PdSeO4 in C2/c, F on O's site, site 8f at 0.18 0.08 0.78; DD-RSH-CAM (remark: further charges may be stable); (0/-1) CTL above the VBM: 2.47 eV; (0/-1) CTL below the CBM: 3.11 eV
GaAs (gallium arsenide), silicon–sulfur defect pair (Si_Ga–S_As); HSE06 hybrid DFT; (+2/+1) CTL above the VBM: 1.01 eV; (+2/+1) CTL below the CBM: 0.34 eV; (+1/0) CTL above the VBM: 1.03 eV; (+1/0) CTL below the CBM: 0.32 eV
Zn₄Te₃Se in P-43m, vacancy on the tellurium sublattice (V_Te); r2SCAN+rVV10 with HSE06 band edges; (+2/0) CTL above the VBM: 0.90 eV; (+2/0) CTL below the CBM: 1.19 eV; (0/-2) CTL above the VBM: 1.53 eV; (0/-2) CTL below the CBM: 0.56 eV
Sr₃W₂O₉ (strontium tungsten oxide) in C2/c, oxygen self-interstitial (Oᵢ); HSE06 hybrid DFT (remark: further charges may be stable); (0/-2) CTL above the VBM: 2.08 eV; (0/-2) CTL below the CBM: 2.22 eV
monoclinic ZrO₂ in P2₁/c, vacancy–fluorine defect pair (V_O–F_O); r2SCAN meta-GGA (remark: at or just beyond a band edge in HSE06); (-1/-2) CTL above the VBM: 4.35 eV
MgZnSe₂ (magnesium zinc selenide) in Pmn2₁, hydrogen at an interstitial site (Hᵢ); HSE06 hybrid DFT; (+1/-1) CTL above the VBM: 1.73 eV; (+1/-1) CTL below the CBM: 1.25 eV
amorphous LaAlO3, interstitial N, mean over sites; HSE06 hybrid DFT (remark: this method failed its lab check; a learned potential made the glass); (0/-3) CTL above the VBM: 2.99 eV; (0/-3) CTL below the CBM: 2.28 eV
Cd₂SeS in P3m1, vacancy on the selenium sublattice (V_Se); DD-RSH-CAM (remark: further charges may be stable); (+2/0) CTL above the VBM: 1.33 eV; (+2/0) CTL below the CBM: 0.93 eV
CuAsO₄ in C2/m, hydrogen at an interstitial site (Hᵢ); HSE06 hybrid DFT; (+1/0) CTL above the VBM: 1.16 eV; (+1/0) CTL below the CBM: 0.99 eV
BiS2 in C2/m, As on S's site, site 4i at 0.42 0 0.47; DD-RSH-CAM; (+3/+1) CTL above the VBM: 0.53 eV; (+3/+1) CTL below the CBM: 1.12 eV; (+1/-1) CTL above the VBM: 0.57 eV; (+1/-1) CTL below the CBM: 1.08 eV
Ca₄Al₂Si₂O₁₁ in C2, nitrogen-on-oxygen substitution (N_O), on the 4c site with fractional coordinates (0.02, 0.79, 0.75); HSE06 hybrid DFT; (+1/0) CTL above the VBM: 0.66 eV; (+1/0) CTL below the CBM: 5.91 eV; (0/-1) CTL above the VBM: 1.68 eV; (0/-1) CTL below the CBM: 4.89 eV
Ca2Mg(PO4)2·2H2O in P-1, Li on Ca's site; r2SCAN with HSE06 band edges (remark: further charges may be stable); (0/-1) CTL above the VBM: 1.82 eV; (0/-1) CTL below the CBM: 5.65 eV